We ran r2SCAN+rVV10 on lithium fluorosulfate (C2/m, no. 12) and found that its electric field gradient V_zz at Li is 0.05 ×10²¹ V/m², its (V_xx − V_yy)/V_zz at the Li site is 0.68, its Li NQCC (absolute value) is 0.048 MHz, its max. NQR freq. (Li) is 0.026 MHz, its electric field gradient V_zz at S is 8.79 ×10²¹ V/m² and its (V_xx − V_yy)/V_zz at the S site is 0.11.
We ran r2SCAN+rVV10 on Y₂SbO₅ (P2₁/m, no. 11) and found that its cell volume per atom is 13.5 Å^3/atom.
When BaAu₆Si (R3̄m, no. 166) is calculated with r²SCAN, the electric field gradient V_zz at Ba is -3.78 ×10²¹ V/m², the (V_xx − V_yy)/V_zz at the Ba site is 0.00, the Ba NQCC (absolute value) is 21.6 MHz, the max. NQR freq. (Ba) is 10.8 MHz, the electric field gradient V_zz at Si is 3.82 ×10²¹ V/m² and the (V_xx − V_yy)/V_zz at the Si site is 0.00.
When CsBaCrO₄ (P2₁/m, no. 11) is calculated with r2SCAN+U, the m_e* (DOS) is 2.9 m0, the conduction band effective density of states N_c at 300 K is 1.2e+20 per cm³, the splitting between the lowest CB and the next like-spin CB is 0.09 eV, the opposite-spin CB edge relative to the overall CB minimum is 0.78 eV, the valence-band hole effective mass is 9.3 m0 and the m*_DOS,h is 6.0 m0.
We ran HSE on Tl₂Ca(CO₃)₂ (R3̄m, no. 166) and found that its computed E_gap is 4.93 eV.
When YMg₆Ti (P4/mmm, no. 123) is calculated with r²SCAN, the shortest Mg–Ti distance is 3.09 Å, the closest Mg–Mg contact distance is 3.10 Å and the shortest Y–Mg distance is 3.24 Å.
We ran LDA on NiAs-type magnesium selenide and found that its one-third of the trace of the high-frequency dielectric tensor is 6.772, its n_∞ (orientational average) is 2.602 and its refractive index difference n_e − n_o is 0.002. In experiments on MgSe (phase not stated), the refractive index is 2.44 (at 589 nm). In experiments on MgSe (rock-salt, Fm-3m), the electronic permittivity is 5.95.
We ran r²SCAN on the (110) TiCuB surface (Cmcm, no. 63) (a half-occupied layer of Ti termination above Ti and, on the other side, a half-occupied layer of Ti termination above Cu) and found that its mean surface excess energy per unit area is 3.21 J m⁻² and its azimuthally averaged mean surface stress (tensile > 0) is 0.7 N/m.
When Cs₂AgAsI₆ (Fm3̄m, no. 225) is calculated with r2SCAN+rVV10, the max. NQR freq. (I) is 301 MHz.
When ordered Si₀.₅Ge₀.₅ (P4̄m2, no. 115) (+2% strain applied along the [100] axis) is calculated with GFN1-xTB (tight binding), the cell volume per atom is 23.3 Å^3/atom.
When rhombohedral tetraaluminium tricarbide (R3̄m, no. 166) (T = 300 K) is calculated with r²SCAN, the force from third-order IFCs as % of that from second-order IFCs at classical thermal displacements is 13, the percent of heat-carrying phonon scattering due to four-phonon processes is 4 and the coherences' conductivity κ_C as a percentage of total lattice thermal conductivity is 1.
When a neutral Fe vacancy in MgFe₂Ir₄Al (P4/mmm, no. 123) (Fe-rich chemical potentials) is calculated with r²SCAN, the ΔE_f is 2.83 eV.
We ran r²SCAN on Sc₄Ni₂IrCu (R3̄m, no. 166) and found that its bulk modulus B_0 is 122 GPa.
When Sn at the Pd position (site 2 of 2) in D022 VPd₃ (on 1 of 24 sublattice sites) is calculated with OFR2 (remark: doubtful: it includes the strain energy of another functional's geometry), the substitutional energy is -0.46 eV.
We ran HSE06 + spin-orbit coupling on holes in IrSiTe (P21/c) and found that its S (900 K, doping 1e+18 cm⁻³) is 724 uV/K, its S (900 K, doping 1e+19 cm⁻³) is 526 uV/K, its S (900 K, doping 1e+20 cm⁻³) is 331 uV/K and its S (900 K, doping 1e+21 cm⁻³) is 152 uV/K.
We ran r2SCAN+rVV10 on Fr₂LiTlCl₆ (Fm3̄m, no. 225) and found that its cell volume per atom is 28.2 Å^3/atom.